DFT-r2SCAN gives PtSc6O12 (R-3) an E_form of -3.1 eV/atom.